Simulation summary

r2SCAN predicts that KSr2BiO5 (Immm, orthorhombic) has a conventional cell volume of 306.2 Å³ and a number of atoms in the cell of 18.
r2SCAN+rVV10 predicts that MgPd5P4 (I4/mcm, tetragonal) has a conventional cell volume of 616.0 Å³ and a number of formula units Z of 4.
PBE+U predicts that Mg2CuV2O8 (P21/c) has a conventional cell volume of 301.6 Å³, a number of formula units Z of 2 and a volume per atom of 11.60 Å³.
r2SCAN+D3(BJ)-ATM gives ilmenite CdSnO3 (R-3) a conventional cell volume (hexagonal axes) of 387.4 Å³, a number of atoms in the cell of 30 and a volume per atom of 12.91 Å³.